DFT results

Task: estimate the SevenNet-l3i5 (machine-learned potential) result for monoclinic CsBi₂NbSe₆ (C2/m) (remark: doubtful: it relaxed to a cell whose proportions differ from the given one's by over 8%).
Answer: unit cell volume 1433 Å³ and number of atoms in the cell 40

Task: estimate the DFT-r2SCAN result for C11b NbSi₂ (I4/mmm).
Answer: unit cell volume 88.08 Å³, number of atoms in the cell 6 and volume per atom 14.68 Å³